Simulation summary

Ag3 Mg4 Ni1 (space group P4/mmm)
functional: r2SCAN meta-GGA
spectral reflectance R(λ) at 450 nm: 77 %
spectral reflectance R(λ) at 550 nm: 67 %
spectral reflectance R(λ) at 633 nm: 64 %
spectral reflectance R(λ) at 650 nm: 65 %